When AgCuAl₄ (P4/mcc) is calculated with PET-MAD-S 1.6 (machine-learned potential), the unit cell volume is 191.7 Å³ and the number of atoms in the cell is 12.
We ran GGA-PBEsol on zinc-blende CdSe (F-43m) and found that its unit cell volume (8 atoms) is 224.1 Å³.
We ran GGA-PBEsol on In4GaSb3P2 (Imm2) and found that its unit cell volume is 585.7 Å³ and its number of formula units Z is 2.
When Li2S2 (I4/mcm) is calculated with HSE, the unit cell volume is 329.6 Å³ and the number of atoms in the cell is 16.
When Ba₈ZnHg₃O₁₂ (P1) is calculated with GGA-PBEsol, the unit cell volume is 442.7 Å³, the number of atoms in the cell is 24 and the volume per atom is 18.45 Å³.
We ran r²SCAN on Ti₂Ag (I4/mmm) and found that its unit cell volume (Z = 2) is 102.5 Å³.
When LiCuTe (P6₃mc) is calculated with r²SCAN+rVV10, the unit cell volume is 111.1 Å³ and the number of atoms in the cell is 6.
We ran HSE on PbTiO₃ (Fd3̄m) and found that its unit cell volume is 1065 Å³, its number of formula units Z is 16 and its volume per atom is 13.31 Å³.